DFT results

BiCrSbO6 in P42nm, no. 102 | r²SCAN+U | mean on-site force constant Φ_ii of Bi 284 N/m | mean on-site force constant Φ_ii of Cr 296 N/m | mean on-site force constant Φ_ii of Sb 473 N/m | mean on-site force constant Φ_ii of O 191 N/m
yellow thallium monoiodide | r²SCAN+rVV10 | mean on-site force constant Φ_ii of Tl 23 N/m | mean on-site force constant Φ_ii of I 30 N/m